Computed values

We ran r2SCAN on Dy2PbN in P63/mmc and found that its r2SCAN plasma frequency is 3.94 eV, its r2SCAN resistivity of a square wire of width 8 nm at 300 K is 33.4 micro-ohm cm, its r2SCAN electron-phonon resistivity at 77 K in the Ziman approximation is 4.56 micro-ohm cm, its τ_Drude (300 K, r2SCAN) is 12.0 fs, its phonon-limited (1/ρ)(dρ/dT) at T = 300 K from r2SCAN is 0.368 % per K and its ratio of the largest to the smallest principal resistivity calculated with r2SCAN is 5.97.